Computed values

DFT (PBEsol) gives L12 Pt3Ga (Pm-3m) a conventional cell volume of 58.73 Å³ and a number of atoms in the cell of 4.
DFT (PBEsol) gives orthorhombic WMo2 (Fmmm, no. 69) a conventional cell volume of 185.7 Å³, a number of formula units Z of 4 and a volume per atom of 15.48 Å³.
PET-OMat-S (machine-learned potential) predicts that hexagonal NaScO2 (P6_3/mmc, no. 194) has a conventional cell volume (8 atoms) of 97.07 Å³.
PET-OMAD-S+D3(BJ) (machine-learned potential) gives trigonal Mg2CdZnS4 (P3m1, no. 156) a conventional cell volume of 172.6 Å³ and a number of formula units Z of 1.
r2SCAN+rVV10 predicts that monoclinic TiVPt2Se8 (P2/m, no. 10) has a conventional cell volume (12 atoms) of 259.0 Å³.
r2SCAN+rVV10 gives rhombohedral Rb2SmScSe4 (R-3m, no. 166) a conventional cell volume (hexagonal axes) of 705.1 Å³ and a number of atoms in the cell of 24.
r2SCAN+U predicts that rhombohedral NiCo2TeO6 (R-3, no. 148) has a conventional cell volume (hexagonal axes) of 327.9 Å³, a number of atoms in the cell of 30 and a volume per atom of 10.93 Å³.
PET-OMAD-S (machine-learned potential) predicts that trigonal TiRu2CN2 (P-3m1, no. 164) has a conventional cell volume (Z = 1) of 57.41 Å³.
mBEEF gives tetragonal V3Cr5 (P4/mmm, no. 123) a conventional cell volume of 93.22 Å³ and a number of formula units Z of 1.
rev-vdW-DF2 predicts that monoclinic YCI (C2/m, no. 12) has a conventional cell volume of 292.7 Å³, a number of formula units Z of 4 and a volume per atom of 24.39 Å³.
DFT (r2SCAN) predicts that δ-lithium aluminate has a conventional cell volume (16 atoms) of 124.0 Å³.
r2SCAN+SOC predicts that rhombohedral Ta2Mo3 (R-3m, no. 166) has a conventional cell volume (hexagonal axes) of 247.1 Å³ and a number of atoms in the cell of 15.